Calculated properties

We ran DFT (r2SCAN) on Pt₃RhMo [Cm, no. 8] and found that its Fermi-level density of states g(E_F) in the presence of SOC is 0.76 per eV per atom.

We ran r²SCAN+rVV10 on Sr2SnSb4 [P-4m2] and found that its Fermi-level density of states g(E_F) in the presence of SOC is 0.24 per eV per atom.

We ran r²SCAN+rVV10 on ZrAtBr2 [Ama2] and found that its Fermi-level density of states g(E_F) in the presence of SOC is 0.14 per eV per atom.

We ran DFT (r2SCAN) on PtIrRhV [Pmmm, no. 47] and found that its Fermi-level density of states g(E_F) in the presence of SOC is 0.75 per eV per atom and its cohesive energy per atom with spin-orbit coupling (SOC) is 5.84 eV per atom.

We ran r²SCAN+rVV10 on Ag₂PTeSe₄ [P1, no. 1] and found that its Fermi-level density of states g(E_F) in the presence of SOC is 0.11 per eV per atom.

We ran DFT (r2SCAN) on Sn₈Au₂Pd₃ [Cmmm, no. 65] and found that its Fermi-level density of states g(E_F) in the presence of SOC is 0.45 per eV per atom.

When Au₄Ag₃Cu [I4/mmm, no. 139] is calculated with DFT (r2SCAN), the Fermi-level density of states g(E_F) in the presence of SOC is 0.26 per eV per atom.

We ran DFT (r2SCAN) on Sn₂CuNi₄Y [R3̄m, no. 166] and found that its Fermi-level density of states g(E_F) in the presence of SOC is 0.51 per eV per atom.

We ran r²SCAN+rVV10 on Rb3Pb2NpSe6 [C2/m] and found that its Fermi-level density of states g(E_F) in the presence of SOC is 0.36 per eV per atom.

We ran DFT (r2SCAN) on Mn2Au8In [C2/m] and found that its Fermi-level density of states g(E_F) in the presence of SOC is 0.29 per eV per atom.

When HfNbC2 [R-3m] is calculated with DFT (r2SCAN), the Fermi-level density of states g(E_F) in the presence of SOC is 0.31 per eV per atom and the cohesive energy per atom with spin-orbit coupling (SOC) is 7.78 eV per atom.

When AlPt₉Mn₂ [P4/mmm, no. 123] is calculated with DFT (r2SCAN), the Fermi-level density of states g(E_F) in the presence of SOC is 0.71 per eV per atom and the cohesive energy per atom with spin-orbit coupling (SOC) is 5.25 eV per atom.